Calculated properties

According to PBEsol, harmonic, Hf6Sb2Zn in P-62m (element: Sb) has a ratio of upper to lower edge frequency of the lowest phonon band gap (PBEsol, 1 if no gap) of 1.1, an E_ZPE from PBEsol phonons of 24.7 meV atom⁻¹, a harmonic lattice entropy at 298 K from PBEsol phonons of 345.6 J/(mol K), a mean vibration frequency ⟨ω⟩ of antimony atoms with the PBEsol functional of 150 cm^-1, an antimony mean force constant ⟨F⟩ calculated with PBEsol of 175 N/m and a one-dimensional root mean square displacement of antimony atoms at 0 K (PBEsol) of 0.0324 Å.